DFT results

formula; space group; functional; mean Bader basin volume (Sr) [Å³]; mean Bader basin volume (Ni) [Å³]; mean Bader basin volume (Ir) [Å³]; mean Bader basin volume (As) [Å³]
Sr2Ni3IrAs4; P-4m2; r2SCAN; 16.8; 13.7; 21.6; 19.8